Simulation summary

We ran r2SCAN on Ta3NiB7 (Cmcm, No. 63) and found that its electronic density of states at the Fermi level N(E_F) is 0.30 per eV per atom.